When lanthanum nickel silicide (La2Ni5Si3) (space group Ibam) is calculated with DFT (r2SCAN), the energy above hull (E_hull) is 79 meV atom⁻¹, the atomisation energy per atom is 5.13 eV per atom, the electronic density of states at the Fermi level N(E_F) is 0.71 per eV per atom, the bare linear specific-heat coefficient γ_b is 16.7 mJ/(mol K²) and the volumetric mass density is 6.82 g cm⁻³. We ran DFT (r2SCAN) on ordered MgGeAs1.5P0.5 (space group C2) and found that its mean linear expansion coefficient α at 300 K is 4.728 ppm/°C, its average Grüneisen parameter at 300 K is 0.566, its isobaric heat capacity C_p at T = 300 K is 90.84 J/(mol K) and its entropy S at T = 298.15 K is 120.84 J/(mol K). We ran DFT (r2SCAN) on MgZr2Pd9 (space group P4/mmm) and found that its energy above hull (E_hull) is 0.0 meV atom⁻¹, its atomisation energy per atom is 4.91 eV per atom, its electronic density of states at the Fermi level N(E_F) is 0.39 per eV per atom, its bare linear specific-heat coefficient γ_b is 11.0 mJ/(mol K²) and its volumetric mass density is 10.22 g cm⁻³. When CoPTe (space group Pmn21) is calculated with PBEsol+DMFT, the Sommerfeld coefficient γ is 1.326 mJ/(mol K²). When intermetallic Ca2Au2Zn15 (space group R-3m) is calculated with DFT (r2SCAN), the energy above hull (E_hull) is 33 meV atom⁻¹, the atomisation energy per atom is 2.00 eV per atom, the electronic density of states at the Fermi level N(E_F) is 0.32 per eV per atom, the bare linear specific-heat coefficient γ_b is 14.2 mJ/(mol K²), the volumetric mass density is 7.87 g cm⁻³ and the DFT+SOC formation energy is -0.262 eV per atom. We ran DFT (r2SCAN) on ruthenium aluminum boride (Ru4Al3B2) (space group P4/mmm) and found that its S_vib(50 K) is 7.2 J/(mol K), its S_vib(100 K) is 37.8 J/(mol K), its S_vib(200 K) is 117.9 J/(mol K), its S_vib(298 K) is 185.4 J/(mol K), its S_vib(600 K) is 326.7 J/(mol K) and its S_vib(1000 K) is 437.4 J/(mol K). We ran r2SCAN+U on Magnéli phase V8O15 and found that its energy above hull (E_hull) is 3 meV atom⁻¹, its electronic density of states at the Fermi level N(E_F) is 0.06 per eV per atom, its bare linear specific-heat coefficient γ_b is 3.2 mJ/(mol K²) and its volumetric mass density is 4.65 g cm⁻³. We ran PBEsol+DMFT on Cr2CP2 (space group C2/m) (constrained to the V2CP2 lattice) and found that its Sommerfeld coefficient γ is 14.915 mJ/(mol K²). We ran DFT (r2SCAN) on chalcopyrite CdSiP2 and found that its S_vib(50 K) is 12.0 J/(mol K), its S_vib(100 K) is 33.6 J/(mol K), its S_vib(200 K) is 74.0 J/(mol K), its S_vib(298 K) is 105.2 J/(mol K), its S_vib(600 K) is 169.2 J/(mol K) and its S_vib(1000 K) is 218.8 J/(mol K). Experimentally, it has a standard entropy of 122.2 J/(mol K). We ran DFT (r2SCAN) on intermetallic Y4NiPd3 (space group Pm) and found that its energy above hull (E_hull) is 11 meV atom⁻¹, its atomisation energy per atom is 4.95 eV per atom, its electronic density of states at the Fermi level N(E_F) is 0.68 per eV per atom, its bare linear specific-heat coefficient γ_b is 12.80 mJ/(mol K²) and its volumetric mass density is 7.01 g cm⁻³. We ran DFT (r2SCAN) on B2 EuCd and found that its energy above hull (E_hull) is 0.0 meV atom⁻¹, its atomisation energy per atom is 2.02 eV per atom, its electronic density of states at the Fermi level N(E_F) is 0.72 per eV per atom, its bare linear specific-heat coefficient γ_b is 3.38 mJ/(mol K²) and its volumetric mass density is 7.36 g cm⁻³. When magnesium ruthenium phosphide (Mg3Ru5P4) (space group Pm) is calculated with DFT (r2SCAN), the energy above hull (E_hull) is 12 meV atom⁻¹, the atomisation energy per atom is 4.82 eV per atom, the electronic density of states at the Fermi level N(E_F) is 0.46 per eV per atom, the bare linear specific-heat coefficient γ_b is 13.0 mJ/(mol K²) and the volumetric mass density is 6.89 g cm⁻³.